Simulation summary

tantalum(IV) selenide in P63/mmc was studied in PBE+D3(BJ), where its unit cell volume (Z = 2) equals 128.9 Å³.
the Rh-Cu-Al compound RhCu2Al4 in Cmmm was studied in DFT (PBEsol), where its unit cell volume equals 198.7 Å³ and its number of atoms in the cell equals 14.
Cl4LiOTa in I-4 was studied in r²SCAN+rVV10, where its unit cell volume equals 289.7 Å³, its number of formula units Z equals 2 and its volume per atom equals 20.69 Å³.
the tantalum germanide Ta2Ge in Pnma was studied in r2SCAN meta-GGA, where its unit cell volume equals 202.1 Å³ and its number of atoms in the cell equals 12.
Within r2SCAN meta-GGA, Fe5Ir6Ga in Cmmm is found to have a unit cell volume (24 atoms) of 323.3 Å³.
Within r²SCAN+rVV10, the sodium magnesium phosphide NaMgP in P-62m is found to have a unit cell volume of 176.4 Å³ and a number of formula units Z of 3.
Within RPBE, 2H-aluminum monophosphide is found to have a unit cell volume (4 atoms) of 85.05 Å³.
Within RPBE, the platinum boride Pt2B in P63/mmc is found to have a unit cell volume of 79.38 Å³ and a number of atoms in the cell of 6.
Within r²SCAN+U, the magnesium zinc cobalt oxide Mg6ZnCoO8 in P4/mmm is found to have a unit cell volume of 150.4 Å³ and a number of formula units Z of 1.
Within HISS+SOC, ordered Ta0.8Nb0.2W in P4/mmm is found to have a unit cell volume (10 atoms) of 167.0 Å³ and a volume per atom of 16.70 Å³.
Within r²SCAN+rVV10, caesium tin iodide in C2/m is found to have a unit cell volume (Z = 8) of 1844 Å³.
Nb2O11Sb4 in P-1 was studied in r2SCAN meta-GGA, where its unit cell volume equals 507.3 Å³ and its number of atoms in the cell equals 34.
Within DFT-LDA, Br3Cd2Cs2F3 in R-3m is found to have a unit cell volume (hexagonal axes, 30 atoms) of 705.9 Å³.
BSc4Se3 in R-3m was studied in r2SCAN meta-GGA, where its unit cell volume (hexagonal axes) equals 461.8 Å³ and its number of atoms in the cell equals 24.
Within r2SCAN meta-GGA, FeReN2 in P63/mmc is found to have a unit cell volume (Z = 2) of 79.20 Å³.
Within PBE+D3(BJ), Sn5S3Se7 in Cm is found to have a unit cell volume of 741.3 Å³ and a number of formula units Z of 2.
the sodium lithium gallium iodide Na2LiGa3I12 in P21/c was studied in r²SCAN+rVV10, where its unit cell volume equals 2745 Å³ and its number of atoms in the cell equals 72.
the Pd-Au-Cu compound Pd3Au3Cu2 in Immm was studied in PET-MAD-S 1.6 (machine-learned potential), where its unit cell volume (Z = 2) equals 242.3 Å³.
cubic double perovskite MnO6Sr2W was studied in DFT (PBEsol) (remark: doubtful), where its unit cell volume equals 459.8 Å³ and its number of formula units Z equals 4.
corundum-type divanadium trioxide was studied in HSE06 hybrid DFT, where its unit cell volume (hexagonal axes, 30 atoms) equals 301.8 Å³.
LaTiC in Pmmn was studied in PET-OMat-S (machine-learned potential), where its unit cell volume equals 126.6 Å³ and its number of atoms in the cell equals 6.
As4GeMg2Si in I-4 was studied in r2SCAN meta-GGA, where its unit cell volume equals 385.0 Å³ and its number of formula units Z equals 2.
hafnium(IV) carbonate in P21/c was studied in r2SCAN meta-GGA, where its unit cell volume equals 229.9 Å³, its number of atoms in the cell equals 18 and its volume per atom equals 12.77 Å³.
Within vdW-DF-cx, the calcium palladium oxide Ca2PdO3 in Immm is found to have a unit cell volume (Z = 2) of 156.9 Å³ and a volume per atom of 13.08 Å³.